We ran r2SCAN+rVV10 on ordered Hg$_{0.25}$Cd$_{0.75}$Te (P$\bar{4}$3m) and found that its conduction-band density-of-states effective mass is 0.065 m0, its effective density of states in the conduction band at 300 K is 4.2e+17 cm⁻³, its ΔE to next CB is 1.56 eV, its hole effective mass m$_{h}$* is 0.55 m0, its effective hole mass for density of states calculations is 1.6 m0 and its valence band effective density of states N$_{v}$ at 300 K is 5e+19 cm⁻³. We ran r2SCAN on K2ZnHfO4 (I-4) and found that its conduction-band density-of-states effective mass is 0.50 m0, its effective density of states in the conduction band at 300 K is 8.7e+18 cm⁻³, its ΔE to next CB is 2.65 eV, its hole effective mass m$_{h}$* is 3.1 m0, its effective hole mass for density of states calculations is 6.7 m0 and its valence band effective density of states N$_{v}$ at 300 K is 4.4e+20 cm⁻³. We ran r2SCAN+U on BaMn2O4 (P21/m) and found that its conduction-band density-of-states effective mass is 7.4 m0, its effective density of states in the conduction band at 300 K is 5.1e+20 cm⁻³, its ΔE to next CB (same spin) is 0.01 eV, its hole effective mass m$_{h}$* is 1.1 m0, its effective hole mass for density of states calculations is 2.7 m0 and its valence band effective density of states N$_{v}$ at 300 K is 1.1e+20 cm⁻³. We ran r2SCAN+rVV10 on C$_{15}$H$_{15}$Cl$_{2}$N$_{3}$O$_{4}$ (P$\bar{1}$) and found that its conduction-band density-of-states effective mass is 6.0 m0, its effective density of states in the conduction band at 300 K is 3.7e+20 cm⁻³, its ΔE to next CB is 0.04 eV, its hole effective mass m$_{h}$* is 27 m0, its effective hole mass for density of states calculations is 10 m0 and its valence band effective density of states N$_{v}$ at 300 K is 8e+20 cm⁻³.